Computed values

Calculations on Cs2PbF6 (space group P-3m1) with DFT (r2SCAN) yield a zz component of the Cs electric-field-gradient tensor in its principal axis system of -1.08 ×10²¹ V/m², an asymmetry parameter of the electric field gradient at Cs of 0.00, a modulus of the cesium nuclear quadrupole coupling e²Qq/h of 0.090 MHz, a highest Cs NQR frequency of 0.019 MHz, a zz component of the Pb electric-field-gradient tensor in its principal axis system of 8.44 ×10²¹ V/m² and an asymmetry parameter of the electric field gradient at Pb of 0.00.
Calculations on Sr2Zn2Sn (space group C2/m, No. 12) with DFT (r2SCAN) yield a zz component of the Sn electric-field-gradient tensor in its principal axis system of -1.17 ×10²¹ V/m² and an asymmetry parameter of the electric field gradient at Sn of 0.80.
With DFT (r2SCAN), we obtain for Fr2GdF6 (space group P-62m, No. 189) a zz component of the Fr electric-field-gradient tensor in its principal axis system of 20.0 ×10²¹ V/m², an asymmetry parameter of the electric field gradient at Fr of 0.00, a zz component of the Gd electric-field-gradient tensor in its principal axis system of -1.01 ×10²¹ V/m², an asymmetry parameter of the electric field gradient at Gd of 0.00, a modulus of the gadolinium nuclear quadrupole coupling e²Qq/h of 31.0 MHz and a highest Gd NQR frequency of 15.5 MHz.
With DFT (r2SCAN), we obtain for Sc4Pd2Zn (space group R-3m, No. 166) a zz component of the Pd electric-field-gradient tensor in its principal axis system of 1.00 ×10²¹ V/m², an asymmetry parameter of the electric field gradient at Pd of 0.00, a modulus of the palladium nuclear quadrupole coupling e²Qq/h of 16.0 MHz, a highest Pd NQR frequency of 4.81 MHz, a zz component of the Zn electric-field-gradient tensor in its principal axis system of -0.20 ×10²¹ V/m² and an asymmetry parameter of the electric field gradient at Zn of 0.00.
Calculations on RbBiS2 (space group R-3m, No. 166) with r²SCAN+rVV10 yield a zz component of the Rb electric-field-gradient tensor in its principal axis system of -5.81 ×10²¹ V/m², an asymmetry parameter of the electric field gradient at Rb of 0.00, a modulus of the rubidium nuclear quadrupole coupling e²Qq/h of 18.8 MHz, a highest Rb NQR frequency of 9.38 MHz, a zz component of the Bi electric-field-gradient tensor in its principal axis system of 2.83 ×10²¹ V/m² and an asymmetry parameter of the electric field gradient at Bi of 0.00.
Calculations on Th2PuP3 (space group Immm, No. 71) with DFT (r2SCAN) yield a zz component of the Th electric-field-gradient tensor in its principal axis system of -0.63 ×10²¹ V/m², an asymmetry parameter of the electric field gradient at Th of 0.47, a modulus of the thorium nuclear quadrupole coupling e²Qq/h of 47.3 MHz and a highest Th NQR frequency of 13.6 MHz.
Calculations on Y4Rh3Ga16 (space group P4/mmm, No. 123) with DFT (r2SCAN) yield a zz component of the Y electric-field-gradient tensor in its principal axis system of 2.31 ×10²¹ V/m² and an asymmetry parameter of the electric field gradient at Y of 0.61.
With r²SCAN+rVV10, we obtain for Ba2Sn4Bi5 (space group C2/m, No. 12) a zz component of the Ba electric-field-gradient tensor in its principal axis system of 6.56 ×10²¹ V/m², an asymmetry parameter of the electric field gradient at Ba of 0.31, a modulus of the barium nuclear quadrupole coupling e²Qq/h of 37.4 MHz and a highest Ba NQR frequency of 19.0 MHz.
With r²SCAN+rVV10, we obtain for CsThBr5 (space group C2/c, No. 15) a zz component of the Cs electric-field-gradient tensor in its principal axis system of -3.41 ×10²¹ V/m², an asymmetry parameter of the electric field gradient at Cs of 0.49, a modulus of the cesium nuclear quadrupole coupling e²Qq/h of 0.283 MHz, a highest Cs NQR frequency of 0.059 MHz, a zz component of the Th electric-field-gradient tensor in its principal axis system of 43.7 ×10²¹ V/m² and an asymmetry parameter of the electric field gradient at Th of 0.31.
Calculations on YIr2CuB (space group P4/mmm, No. 123) with DFT (r2SCAN) yield a zz component of the B electric-field-gradient tensor in its principal axis system of 1.16 ×10²¹ V/m², an asymmetry parameter of the electric field gradient at B of 0.00, a modulus of the boron nuclear quadrupole coupling e²Qq/h of 1.13 MHz and a highest B NQR frequency of 0.567 MHz.
Calculations on Zr2MoB2 (space group P4/mbm, No. 127) with DFT (r2SCAN) yield a zz component of the Zr electric-field-gradient tensor in its principal axis system of 3.82 ×10²¹ V/m², an asymmetry parameter of the electric field gradient at Zr of 0.52, a modulus of the zirconium nuclear quadrupole coupling e²Qq/h of 16.2 MHz, a highest Zr NQR frequency of 4.65 MHz, a zz component of the Mo electric-field-gradient tensor in its principal axis system of 9.70 ×10²¹ V/m² and an asymmetry parameter of the electric field gradient at Mo of 0.00.
With DFT (r2SCAN), we obtain for La2Sn5Ge (space group I4mm) a zz component of the La electric-field-gradient tensor in its principal axis system of -2.06 ×10²¹ V/m², an asymmetry parameter of the electric field gradient at La of 0.06, a modulus of the lanthanum nuclear quadrupole coupling e²Qq/h of 10.2 MHz, a highest La NQR frequency of 2.19 MHz, a zz component of the Ge electric-field-gradient tensor in its principal axis system of 6.28 ×10²¹ V/m² and an asymmetry parameter of the electric field gradient at Ge of 0.00.
With r²SCAN+rVV10, we obtain for C12H6N18ORb2 (space group C2/c, No. 15) a zz component of the Rb electric-field-gradient tensor in its principal axis system of -3.92 ×10²¹ V/m², an asymmetry parameter of the electric field gradient at Rb of 0.43, a modulus of the rubidium nuclear quadrupole coupling e²Qq/h of 12.6 MHz, a highest Rb NQR frequency of 6.52 MHz, a zz component of the O electric-field-gradient tensor in its principal axis system of -13.8 ×10²¹ V/m² and an asymmetry parameter of the electric field gradient at O of 0.83.
Calculations on Bi3SbS6 (space group P21/m) with r²SCAN+rVV10 yield a zz component of the Sb electric-field-gradient tensor in its principal axis system of -19.2 ×10²¹ V/m², an asymmetry parameter of the electric field gradient at Sb of 0.19, a modulus of the antimony nuclear quadrupole coupling e²Qq/h of 252 MHz and a highest Sb NQR frequency of 75.0 MHz.
With DFT (r2SCAN), we obtain for Y2TaRu5Si2 (space group P4/mbm, No. 127) a zz component of the Y electric-field-gradient tensor in its principal axis system of 9.46 ×10²¹ V/m², an asymmetry parameter of the electric field gradient at Y of 0.59, a zz component of the Ta electric-field-gradient tensor in its principal axis system of -3.11 ×10²¹ V/m², an asymmetry parameter of the electric field gradient at Ta of 0.00, a modulus of the tantalum nuclear quadrupole coupling e²Qq/h of 238 MHz and a highest Ta NQR frequency of 51.1 MHz.
Calculations on TlPuGeS3 (space group P2_1/m, No. 11) with r²SCAN+rVV10 yield a zz component of the Tl electric-field-gradient tensor in its principal axis system of 12.9 ×10²¹ V/m², an asymmetry parameter of the electric field gradient at Tl of 0.79, a zz component of the Ge electric-field-gradient tensor in its principal axis system of -7.08 ×10²¹ V/m², an asymmetry parameter of the electric field gradient at Ge of 0.21, a modulus of the germanium nuclear quadrupole coupling e²Qq/h of 33.6 MHz and a highest Ge NQR frequency of 5.57 MHz.
With r²SCAN+rVV10, we obtain for In(TeO3)Cl (space group P2_1/c, No. 14) a zz component of the Cl electric-field-gradient tensor in its principal axis system of -9.63 ×10²¹ V/m², an asymmetry parameter of the electric field gradient at Cl of 0.02, a modulus of the chlorine nuclear quadrupole coupling e²Qq/h of 19.0 MHz and a highest Cl NQR frequency of 9.51 MHz.
With DFT (r2SCAN), we obtain for GdScO3 (space group R-3) a zz component of the Gd electric-field-gradient tensor in its principal axis system of 11.8 ×10²¹ V/m², an asymmetry parameter of the electric field gradient at Gd of 0.00, a modulus of the gadolinium nuclear quadrupole coupling e²Qq/h of 362 MHz, a highest Gd NQR frequency of 181 MHz, a zz component of the Sc electric-field-gradient tensor in its principal axis system of 1.56 ×10²¹ V/m² and an asymmetry parameter of the electric field gradient at Sc of 0.00.
Calculations on Rb2PaPu2S6 (space group C2/m, No. 12) with r²SCAN+rVV10 yield a zz component of the Rb electric-field-gradient tensor in its principal axis system of -4.84 ×10²¹ V/m², an asymmetry parameter of the electric field gradient at Rb of 0.10, a modulus of the rubidium nuclear quadrupole coupling e²Qq/h of 15.6 MHz and a highest Rb NQR frequency of 7.83 MHz.
With DFT (r2SCAN), we obtain for Ba6RhPtAg (space group P-31c) a zz component of the Ba electric-field-gradient tensor in its principal axis system of -5.84 ×10²¹ V/m², an asymmetry parameter of the electric field gradient at Ba of 0.87, a modulus of the barium nuclear quadrupole coupling e²Qq/h of 33.3 MHz, a highest Ba NQR frequency of 18.7 MHz, a zz component of the Rh electric-field-gradient tensor in its principal axis system of -0.67 ×10²¹ V/m² and an asymmetry parameter of the electric field gradient at Rh of 0.00.
With DFT (r2SCAN), we obtain for Ti4V2In5 (space group P2/m, No. 10) a zz component of the V electric-field-gradient tensor in its principal axis system of 10.1 ×10²¹ V/m², an asymmetry parameter of the electric field gradient at V of 0.18, a modulus of the vanadium nuclear quadrupole coupling e²Qq/h of 12.7 MHz and a highest V NQR frequency of 2.72 MHz.
Calculations on Sc3Co7B2 (space group R-3m) with DFT (r2SCAN) yield a zz component of the B electric-field-gradient tensor in its principal axis system of -0.56 ×10²¹ V/m², an asymmetry parameter of the electric field gradient at B of 0.00, a modulus of the boron nuclear quadrupole coupling e²Qq/h of 0.554 MHz and a highest B NQR frequency of 0.277 MHz.
Calculations on Tl3AsS3 (space group R3m, No. 160) with r²SCAN+rVV10 yield a zz component of the S electric-field-gradient tensor in its principal axis system of 13.3 ×10²¹ V/m², an asymmetry parameter of the electric field gradient at S of 0.18, a modulus of the sulfur nuclear quadrupole coupling e²Qq/h of 22.3 MHz and a highest S NQR frequency of 11.2 MHz.
With DFT (r2SCAN), we obtain for SrMgAg2Au4 (space group R-3m, No. 166) a zz component of the Sr electric-field-gradient tensor in its principal axis system of -2.38 ×10²¹ V/m², an asymmetry parameter of the electric field gradient at Sr of 0.00, a modulus of the strontium nuclear quadrupole coupling e²Qq/h of 17.6 MHz, a highest Sr NQR frequency of 2.93 MHz, a zz component of the Mg electric-field-gradient tensor in its principal axis system of -0.40 ×10²¹ V/m² and an asymmetry parameter of the electric field gradient at Mg of 0.00.